crystal; space group; theory; result
Cd₂InO₅B; No. 55; r2SCAN; "G-modulus 46 GPa; elastic modulus (E) 126 GPa"
Al₂SnB₂O₆F₂; No. 141; r2SCAN; "G-modulus 43.5 GPa; elastic modulus (E) 109 GPa; Poisson's ratio 0.25; ρ_calc 3.01 g cm⁻³; bulk modulus 68.0 GPa; universal anisotropy 0.96"